Computed values

crystal & symmetry & system & functional & result & experiment \\
\hline
rhombohedral Ca2Rh3Zn & R-3m, no. 166 & - & r2SCAN & energy above hull 0.0 meV/atom; cohesive energy 4.16 eV/atom; states at Fermi level 0.55 per eV per atom; unenhanced Sommerfeld coefficient 7.80 mJ/(mol K²); density 7.13 g/cm³ & - \\
hexagonal MnRhSi & P-62m, no. 189 & - & r2SCAN & energy above hull 0.0 meV/atom; cohesive energy 5.17 eV/atom; states at Fermi level 0.25 per eV per atom; unenhanced Sommerfeld coefficient 1.77 mJ/(mol K²); density 7.45 g/cm³ & - \\
cotunnite F2Sr & - & - & PET-OMAD-S (machine-learned potential) & lowest optical phonon at the zone centre (negative if imaginary) 54.41 cm⁻¹; mean linear thermal expansion coefficient at 300 K 22.80 10⁻⁶/K; mean Grüneisen parameter at 300 K 1.773; heat capacity at constant pressure at 300 K 70.68 J/(mol K); entropy at 298.15 K 86.82 J/(mol K) & F2Sr (CaF2 structure, Fm-3m): Grüneisen parameter = 1.62 (thermodynamic); F2Sr (Fm-3m): linear thermal expansion coefficient = 18.4 10⁻⁶/K (293 K), heat capacity = 69.9 J/(mol K) (polycrystal, cast), standard entropy = 82.1 J/(mol K) (298 K) \\
Ti4RhCu & Cmmm & - & r2SCAN & energy above hull 16 meV/atom; cohesive energy 5.05 eV/atom; states at Fermi level 0.46 per eV per atom; unenhanced Sommerfeld coefficient 6.48 mJ/(mol K²); density 6.51 g/cm³ & - \\
monoclinic CaCrLaO6Ti & Pc, no. 7 & - & harmonic phonons (r²SCAN+U, with PBEsol+U's Born charges) & ratio of the lowest phonon gap's upper edge to its lower (1 if there is no gap) by r2SCAN+U 1.09; zero-point energy by r2SCAN+U 64.4 meV per atom; vibrational entropy at 298 K by r2SCAN+U 190 J/(mol K); harmonic heat capacity at 298 K by r2SCAN+U 194 J/(mol K) & - \\
rhombohedral AuPdYZn & R3m, no. 160 & - & r2SCAN & energy above hull 70 meV/atom; cohesive energy 4.01 eV/atom; states at Fermi level 0.50 per eV per atom; unenhanced Sommerfeld coefficient 4.72 mJ/(mol K²); density 9.83 g/cm³; formation energy with spin-orbit coupling -0.740 eV/atom & - \\
monoclinic B2Pt5 & C2/c, no. 15 & - & r2SCAN & energy above hull 38 meV/atom; cohesive energy 6.05 eV/atom; states at Fermi level 0.37 per eV per atom; unenhanced Sommerfeld coefficient 6.02 mJ/(mol K²); density 17.63 g/cm³; formation energy with spin-orbit coupling -0.180 eV/atom & - \\
triclinic NPdTi6 & P-1, no. 2 & - & r2SCAN & energy above hull 86 meV/atom; cohesive energy 5.26 eV/atom; states at Fermi level 0.85 per eV per atom; unenhanced Sommerfeld coefficient 15.92 mJ/(mol K²); density 5.60 g/cm³ & - \\
tetragonal GeInO6Sb & P42nm, no. 102 & - & r2SCAN & vibrational entropy (50 K) 6.3 J/(mol K); vibrational entropy (100 K) 30.6 J/(mol K); vibrational entropy (200 K) 93.6 J/(mol K); vibrational entropy (298 K) 151.2 J/(mol K); vibrational entropy (600 K) 281.7 J/(mol K); vibrational entropy (1000 K) 389.7 J/(mol K) & - \\
orthorhombic CNTaTi & Pmn21, no. 31 & - & PBEsol+DMFT & electronic heat capacity coefficient γ 2.488 mJ/(mol K²) & - \\
rhombohedral FeMnO12P3Ti & R3c, no. 161 & - & r²SCAN+U & vibrational entropy (50 K) 18 J/(mol K); vibrational entropy (100 K) 70 J/(mol K); vibrational entropy (200 K) 189 J/(mol K); vibrational entropy (298 K) 293 J/(mol K); vibrational entropy (600 K) 535 J/(mol K); vibrational entropy (1000 K) 743 J/(mol K) & - \\
trigonal PtSSe & P3m1, no. 156 & - & r²SCAN+rVV10 & vibrational entropy (50 K) 7.8 J/(mol K); vibrational entropy (100 K) 25.5 J/(mol K); vibrational entropy (200 K) 60.9 J/(mol K); vibrational entropy (298 K) 86.7 J/(mol K); vibrational entropy (600 K) 136.5 J/(mol K); vibrational entropy (1000 K) 174.3 J/(mol K) & - \\
hexagonal LiBrO4·3H2O & P63mc, no. 186 & - & r²SCAN+rVV10 & isochoric heat capacity (50 K) 40 J/(mol K); isochoric heat capacity (100 K) 96 J/(mol K); isochoric heat capacity (200 K) 174 J/(mol K); isochoric heat capacity (298 K) 220 J/(mol K); isochoric heat capacity (600 K) 280 J/(mol K); isochoric heat capacity (1000 K) 312 J/(mol K) & - \\
tetragonal Bi3Rh4SnSr2 & P-4m2, no. 115 & - & r2SCAN & energy above hull 43 meV/atom; cohesive energy 4.06 eV/atom; states at Fermi level 0.55 per eV per atom; unenhanced Sommerfeld coefficient 12.9 mJ/(mol K²); density 9.40 g/cm³; formation energy with spin-orbit coupling -0.476 eV/atom & - \\
NbIrZn & P-62m & - & PBEsol+DMFT & electronic heat capacity coefficient γ 6.453 mJ/(mol K²) & - \\
orthorhombic AgBaMg2 & Cmcm, no. 63 & - & r2SCAN & energy above hull 0.0 meV/atom; cohesive energy 2.27 eV/atom; states at Fermi level 0.58 per eV per atom; unenhanced Sommerfeld coefficient 5.44 mJ/(mol K²); density 4.14 g/cm³ & - \\
(110) tetragonal Co2Pt surface & I4/mmm, no. 139 & 7.4 Å film & PBEsol+DMFT & electronic heat capacity coefficient γ 56.61 mJ/(mol K²) & - \\
monoclinic C4CsKN6 & C2/c, no. 15 & - & r2SCAN & vibrational entropy (50 K) 59 J/(mol K); vibrational entropy (100 K) 137 J/(mol K); vibrational entropy (200 K) 245 J/(mol K); vibrational entropy (298 K) 320 J/(mol K); vibrational entropy (600 K) 478 J/(mol K); vibrational entropy (1000 K) 610 J/(mol K) & - \\
rhombohedral Al4AuGe2Mg & R-3m, no. 166 & - & r2SCAN & energy above hull 0.0 meV/atom; cohesive energy 3.67 eV/atom; states at Fermi level 0.14 per eV per atom; unenhanced Sommerfeld coefficient 2.64 mJ/(mol K²); density 5.14 g/cm³; formation energy with spin-orbit coupling -0.284 eV/atom & - \\
BaIn4Ge2 & P42/mnm & - & r2SCAN & energy above hull 138 meV/atom; cohesive energy 3.00 eV/atom; states at Fermi level 0.37 per eV per atom; unenhanced Sommerfeld coefficient 6.09 mJ/(mol K²); density 6.51 g/cm³ & - \\
Ti3Si2 & P4/mbm & - & r2SCAN & energy above hull 13 meV/atom; cohesive energy 5.47 eV/atom; states at Fermi level 0.75 per eV per atom; unenhanced Sommerfeld coefficient 8.80 mJ/(mol K²); density 4.38 g/cm³ & - \\
Sc3Au4Ga4 & Immm & - & r2SCAN & energy above hull 46 meV/atom; cohesive energy 4.04 eV/atom; states at Fermi level 0.42 per eV per atom; unenhanced Sommerfeld coefficient 10.9 mJ/(mol K²); density 10 g/cm³; formation energy with spin-orbit coupling -0.680 eV/atom & - \\
orthorhombic GeO4Si & C2221, no. 20 & - & PET-OMAD-S (machine-learned potential) & mean linear thermal expansion coefficient at 300 K 13.92 10⁻⁶/K; mean Grüneisen parameter at 300 K 0.362; heat capacity at constant pressure at 300 K 99.42 J/(mol K); entropy at 298.15 K 106.62 J/(mol K) & - \\
cubic FeN & F-43m, no. 216 & - & hybrid HSE06, quasi-harmonic to first order, at constant pressure, with the electrons' part, if any & heat capacity at constant pressure at 300 K by HSE06 36.8 J/(mol K) & - \\
monoclinic As2Ca2Mn2O & C2/m, no. 12 & - & harmonic phonons (r²SCAN, with PBEsol+U's Born charges) & ratio of the lowest phonon gap's upper edge to its lower (1 if there is no gap) by r2SCAN 1.88; zero-point energy by r2SCAN 34.1 meV per atom; vibrational entropy at 298 K by r2SCAN 227.5 J/(mol K); harmonic heat capacity at 298 K by r2SCAN 161.7 J/(mol K) & - \\
LaCuZn2Ga & Imm2 & - & r2SCAN & energy above hull 55 meV/atom; cohesive energy 3.13 eV/atom; states at Fermi level 0.61 per eV per atom; unenhanced Sommerfeld coefficient 7.20 mJ/(mol K²); density 7.09 g/cm³ & - \\
rhombohedral InNbO2 & R-3m, no. 166 & on the lattice of VInO2 & PBEsol+DMFT & electronic heat capacity coefficient γ 6.036 mJ/(mol K²) & - \\
orthorhombic Fe5HoP3 & Pnma, no. 62 & - & r2SCAN & energy above hull 11 meV/atom; states at Fermi level 0.46 per eV per atom; unenhanced Sommerfeld coefficient 9.72 mJ/(mol K²); density 7.51 g/cm³; net moment without 4f moments 0.00 μB per formula unit & - \\
orthorhombic Ca2SnTe3 & Immm, no. 71 & - & r²SCAN+rVV10 & isochoric heat capacity (50 K) 76.2 J/(mol K); isochoric heat capacity (100 K) 120.6 J/(mol K); isochoric heat capacity (200 K) 141.0 J/(mol K); isochoric heat capacity (298 K) 145.8 J/(mol K); isochoric heat capacity (600 K) 148.8 J/(mol K); isochoric heat capacity (1000 K) 149.4 J/(mol K) & - \\
tetragonal B4NiPr & I4/mmm, no. 139 & - & r2SCAN & energy above hull 0.0 meV/atom; states at Fermi level 0.31 per eV per atom; unenhanced Sommerfeld coefficient 4.44 mJ/(mol K²); density 6.28 g/cm³ & - \\
Sr3Bi2Se6 & R-3m & - & r²SCAN+rVV10 & isochoric heat capacity (50 K) 129 J/(mol K); isochoric heat capacity (100 K) 218 J/(mol K); isochoric heat capacity (200 K) 258 J/(mol K); isochoric heat capacity (298 K) 267 J/(mol K); isochoric heat capacity (600 K) 273 J/(mol K); isochoric heat capacity (1000 K) 274 J/(mol K) & - \\
rhombohedral Ba6O18W3Y2 & R-3m, no. 166 & - & r2SCAN & vibrational entropy (50 K) 75 J/(mol K); vibrational entropy (100 K) 238 J/(mol K); vibrational entropy (200 K) 522 J/(mol K); vibrational entropy (298 K) 740 J/(mol K); vibrational entropy (600 K) 1189 J/(mol K); vibrational entropy (1000 K) 1543 J/(mol K) & - \\